First-principles data

r²SCAN+rVV10 run on W₂MoSe₄S₂ (space group P3m1) finished: ΔE_hull = 21 meV per atom, cohesive energy = 5.16 eV per atom, crystal density = 7.64 g/cc, energy of formation including the spin-orbit interaction = -0.724 eV per atom
r²SCAN + SOC run on As2TeSe2 (space group R-3m) (remark: The undoped crystal's own electrons and holes change the coefficient by 10 μV/K or more up to 10¹⁹ per cm³ at 600 K and up to 10²⁰ at 900 K, and the second set's often at heavier doping and lower temperature too. Those values, of which some even have their sign reversed, hang on the gap, and on giving electrons and holes the same relaxation time. r2SCAN usually makes a gap too narrow. HSE06 gives these bands a gap of 0.52 eV) finished: intrinsic Seebeck coefficient along the a axis at 300 K = -345 μV/K, intrinsic Seebeck coefficient along the a axis at 600 K = -189 μV/K, intrinsic Seebeck coefficient along the a axis at 900 K = -135 μV/K, c-axis Seebeck coefficient αc (undoped, T = 300 K) = -53 μV/K, c-axis Seebeck coefficient αc (undoped, T = 600 K) = -28 μV/K, c-axis Seebeck coefficient αc (undoped, T = 900 K) = -20 μV/K
v2-sregTM run on Ag₄AuIn₃ (space group P2/m) finished: density of states within about 0.2 eV of the Fermi energy = 0.281 states/eV per atom
r2SCAN run on Ga4SnO8 (space group C2/m) finished: most intense Raman peak = 323 cm⁻¹, % of total integrated Raman intensity in the dominant peak = 19, scattering efficiency of the strongest Raman line = 28 ×10⁻⁹ per cm per sr, total Raman scattering efficiency = 150 ×10⁻⁹ per cm per sr, average electronic dielectric constant = 3.64
AM05 run on BeCdHgS₃ (space group P3m1), neutral sulfur on the mercury site, relative to the pure elements, supercell of 24 atoms (remark: doubtful: it includes the strain energy of another functional's geometry) finished: defect formation enthalpy ΔHf = 2.66 eV
r2SCAN run on InAl₅AsSb₅ (space group P3m1), +1.5% (112̄0) biaxial strain finished: softest optical mode frequency at q = 0 (negative if unstable) = 32.46 cm⁻¹
r2SCAN run on Ca₃Ta₂O₈ (space group C2/c) finished: modulus of rigidity = 39.5 GPa, modulus of elasticity = 106 GPa, Poisson's ratio (μ) = 0.34, crystal density = 5.55 g/cc, hydrostatic bulk modulus = 109 GPa, elastic anisotropy index Aᵁ = 1.7
r²SCAN with HSE06 band edges run on Sc₂Se₃ (space group C2/m), interstitial selenium, Δμ at the growth limit of lowest defect ΔHf (remark: further charges may be stable) finished: formation energy with the Fermi level at midgap = 1.34 eV
r2SCAN run on Ca3Pd4Bi2As2 (space group P-3m1) finished: electronic density of states N(EF) with SO coupling = 0.34 per eV per atom
r2SCAN run on CaY2SnO6 (space group R3) finished: electron mass m* in the basal (ab) plane = 0.52 m_e, me*[001] = 0.50 m_e
r2SCAN run on Mg3ZnO4 (space group Cm), at 300 K finished: frequency at which the normalised accumulated lattice thermal conductivity reaches 50% = 97 cm⁻¹, frequency at which the normalised accumulated lattice thermal conductivity reaches 90% = 269 cm⁻¹
r²SCAN+rVV10 run on cubic strontium oxide (100)/cubic barium telluride (100) finished: work of separation W_sep = 0.608 J m-2, shortest nearest-neighbour distance across the interface = 2.72 Å, interfacial dipole energy = -1.30 eV
r²SCAN shifted to the HSE06 gap run on Cs₃Cu₅O₄ (space group P2₁/c) finished: refractive index n for 589 nm light polarised normal to (001) = 2.01, real part of the refractive index for E ∥ b at 589 nm = 2.04, refractive index at 589 nm for light polarized along a = 2.05
r²SCAN + SOC run on MnHfV2O6 (space group P1) finished: total spin magnetisation (μ₀M_spin) = 0.11 T
r2SCAN run on Pd8Pt2Ag (space group C2/m) finished: stiffness coefficient c11 = 270 GPa, stiffness coefficient c12 = 165 GPa, stiffness coefficient c13 = 123 GPa, stiffness coefficient c22 = 235 GPa, stiffness coefficient c23 = 165 GPa, stiffness coefficient c33 = 271 GPa
r2SCAN run on Mo₆TlB₆ (space group P4̄m2) finished: modulus of rigidity = 120 GPa, modulus of elasticity = 299 GPa
r²SCAN+rVV10 run on C₂₈H₃₈Br₂Cu₂N₂P₂PtS₂ (space group P1̄) finished: stiffness coefficient c45 = 2.2 GPa, stiffness coefficient c46 = -1.9 GPa, stiffness coefficient c56 = -1.9 GPa
the RPA on formation and cohesion (on r²SCAN's orbitals) run on Pd₃Au₂Bi (space group P3̄m1) finished: cohesive energy E_coh from ACFDT-RPA = 3.49 eV per atom, RPA formation energy = -0.18 eV per atom
r2SCAN run on SrMgP₂O₇ (space group P2₁/c) finished: mean phonon frequency ⟨ω⟩ for Sr atoms = 130 cm⁻¹, mean phonon frequency ⟨ω⟩ for Mg atoms = 322 cm⁻¹, mean phonon frequency ⟨ω⟩ for P atoms = 648 cm⁻¹, mean phonon frequency ⟨ω⟩ for O atoms = 520 cm⁻¹
r²SCAN + SOC run on ScV₃O₉ (space group C2/c), positive charge carriers (holes) (remark: The holes are so heavy that they may hop rather than move in bands, which the calculation assumes) finished: Seebeck coefficient at 900 K and a carrier concentration of 1e+18 cm⁻³ = 842 μV/K, Seebeck coefficient at 900 K and a carrier concentration of 1e+19 cm⁻³ = 643 μV/K, Seebeck coefficient at 900 K and a carrier concentration of 1e+20 cm⁻³ = 445 μV/K, Seebeck coefficient at 900 K and a carrier concentration of 1e+21 cm⁻³ = 246 μV/K
AM05 run on Cu₂InGaO₄ (space group P6̄m2) (remark: doubtful) finished: harmonic mean of the directional hole effective masses = 3.158 m_e
PBEsol run on CaPtAgGe₂ (space group I4̄m2) finished: volume per atom = 19.2 Å^3/atom
MACE-MPA-0 (machine-learned potential) run on Ga2Al3S8 (space group C2/m) finished: softest optical mode frequency at q = 0 (negative if unstable) = 84.88 cm⁻¹
B3LYP run on NaLiTeO₄ (space group I4̄) (remark: without LO-TO splitting) finished: maximum zone-center phonon frequency (no LO-TO splitting) = 786 cm⁻¹